We ran r2SCAN on Pt2B [P63/mmc, hexagonal] and found that its interband ε2 (3 eV) is 12 and its interband ε2 (5 eV) is 7.3.